Q: What does r2SCAN meta-GGA give for CrNi6Ag (space group P4/mmm)?
A: The mean Bader charge on chromium atoms is 0.87 e, the mean Bader charge on nickel atoms is -0.12 e and the mean Bader charge on silver atoms is -0.17 e.

Q: What does r2SCAN+U give for ZnFe5O8 (space group I-4m2)?
A: The mean Bader charge on zinc atoms is 1.34 e, the mean Bader charge on iron atoms is 1.82 e and the mean Bader charge on oxygen atoms is -1.31 e.

Q: What does r2SCAN meta-GGA give for Cu2HgSnS4 (space group Pmn2_1)?
A: The mean Bader charge on copper atoms is 0.55 e, the mean Bader charge on mercury atoms is 0.57 e, the mean Bader charge on tin atoms is 1.51 e and the mean Bader charge on sulfur atoms is -0.80 e.

Task: estimate the r2SCAN+U result for Mn3FeCr8O16 (space group Cm).
Answer: mean Bader charge on manganese atoms 1.50 e, mean Bader charge on iron atoms 1.44 e, mean Bader charge on chromium atoms 1.85 e and mean Bader charge on oxygen atoms -1.30 e

Q: What does r2SCAN meta-GGA give for Ba3Sr7Ca2 (space group Cmmm)?
A: The mean Bader charge on barium atoms is 0.59 e, the mean Bader charge on strontium atoms is -0.01 e and the mean Bader charge on calcium atoms is -0.85 e.

Q: What does r2SCAN+U+rVV10 give for CsFe2SnCl8 (space group C2/m)?
A: The mean Bader charge on cesium atoms is 0.90 e, the mean Bader charge on iron atoms is 1.49 e, the mean Bader charge on tin atoms is 1.39 e and the mean Bader charge on chlorine atoms is -0.66 e.

Task: estimate the r2SCAN meta-GGA result for Ca3Fe2Ge7 (space group Cmmm).
Answer: mean Bader charge on calcium atoms 1.37 e, mean Bader charge on iron atoms -0.09 e and mean Bader charge on germanium atoms -0.56 e

Q: What does r2SCAN meta-GGA give for Na3Cr2PaSe6 (space group C2/m)?
A: The mean Bader charge on sodium atoms is 0.85 e, the mean Bader charge on chromium atoms is 1.18 e, the mean Bader charge on protactinium atoms is 2.14 e and the mean Bader charge on selenium atoms is -1.18 e.

Q: What does r2SCAN meta-GGA give for scheelite-type SrMoO4?
A: The mean Bader charge on strontium atoms is 1.69 e, the mean Bader charge on molybdenum atoms is 2.75 e and the mean Bader charge on oxygen atoms is -1.11 e.

Task: estimate the r2SCAN meta-GGA result for Mg2Ir5AlP2 (space group P4/mbm).
Answer: mean Bader charge on magnesium atoms 1.69 e, mean Bader charge on iridium atoms -1.05 e, mean Bader charge on aluminum atoms 2.04 e and mean Bader charge on phosphorus atoms -0.07 e

Q: What does r2SCAN meta-GGA give for Sc6MnBi2 (space group P-62m)?
A: The mean Bader charge on scandium atoms is 1.23 e, the mean Bader charge on manganese atoms is -3.21 e and the mean Bader charge on bismuth atoms is -2.10 e.

Task: estimate the r2SCAN meta-GGA result for CrFe2GaC (space group P4/mmm).
Answer: mean Bader charge on chromium atoms 0.82 e, mean Bader charge on iron atoms 0.45 e, mean Bader charge on gallium atoms -0.15 e and mean Bader charge on carbon atoms -1.56 e

Task: estimate the r2SCAN meta-GGA result for Y3ZnGa3 (space group C2/m).
Answer: mean Bader charge on yttrium atoms 1.56 e, mean Bader charge on zinc atoms -0.60 e and mean Bader charge on gallium atoms -1.36 e

Task: estimate the r2SCAN+U+rVV10 result for K3CaCr2Cl9 (space group P-3m1).
Answer: mean Bader charge on potassium atoms 0.90 e, mean Bader charge on calcium atoms 1.56 e, mean Bader charge on chromium atoms 1.39 e and mean Bader charge on chlorine atoms -0.78 e

Q: What does r2SCAN+U give for Li2SrPuCl8 (space group P-1)?
A: The mean Bader charge on lithium atoms is 0.92 e, the mean Bader charge on strontium atoms is 1.65 e, the mean Bader charge on plutonium atoms is 2.31 e and the mean Bader charge on chlorine atoms is -0.72 e.

Task: estimate the r2SCAN meta-GGA result for KBaVO4 (space group Pnma).
Answer: mean Bader charge on potassium atoms 0.86 e, mean Bader charge on barium atoms 1.64 e, mean Bader charge on vanadium atoms 2.20 e and mean Bader charge on oxygen atoms -1.17 e

Task: estimate the r2SCAN meta-GGA result for KNa3MoO5 (space group C2/m).
Answer: mean Bader charge on potassium atoms 0.85 e, mean Bader charge on sodium atoms 0.87 e, mean Bader charge on molybdenum atoms 2.75 e and mean Bader charge on oxygen atoms -1.24 e

Q: What does r2SCAN+rVV10 give for Cs2K2HgBi2 (space group R-3m)?
A: The mean Bader charge on cesium atoms is 0.69 e, the mean Bader charge on potassium atoms is 0.75 e, the mean Bader charge on mercury atoms is -0.47 e and the mean Bader charge on bismuth atoms is -1.20 e.

Q: What does r2SCAN meta-GGA give for Ba2RuO2Se2 (space group C2/m)?
A: The mean Bader charge on barium atoms is 1.51 e, the mean Bader charge on ruthenium atoms is 1.20 e, the mean Bader charge on oxygen atoms is -1.20 e and the mean Bader charge on selenium atoms is -0.91 e.

Q: What does r2SCAN meta-GGA give for CaIr2In3 (space group Cmcm)?
A: The mean Bader charge on calcium atoms is 1.37 e, the mean Bader charge on iridium atoms is -1.26 e and the mean Bader charge on indium atoms is 0.38 e.

Task: estimate the r2SCAN meta-GGA result for Zr4Ir (space group I4/m).
Answer: mean Bader charge on zirconium atoms 0.58 e and mean Bader charge on iridium atoms -2.31 e

Task: estimate the r2SCAN meta-GGA result for Ag5Zn3 (space group P4/mmm).
Answer: mean Bader charge on silver atoms -0.17 e and mean Bader charge on zinc atoms 0.29 e

Task: estimate the r2SCAN meta-GGA result for Cu6CoGeS8 (space group F-43m).
Answer: mean Bader charge on copper atoms 0.62 e, mean Bader charge on cobalt atoms 0.87 e, mean Bader charge on germanium atoms 1.37 e and mean Bader charge on sulfur atoms -0.74 e

Task: estimate the r2SCAN meta-GGA result for Zr2TiAuC (space group P4/mmm).
Answer: mean Bader charge on zirconium atoms 1.67 e, mean Bader charge on titanium atoms 1.40 e, mean Bader charge on gold atoms -2.42 e and mean Bader charge on carbon atoms -2.33 e